Computed values

Within optB88-vdW, AtBrHf2N2 (space group #15) (remark: doubtful: it includes the strain energy of another functional's geometry) is found to have a mixing enthalpy with respect to Pmmn HfNAt and Pmmn HfNBr of -6.750 meV atom⁻¹.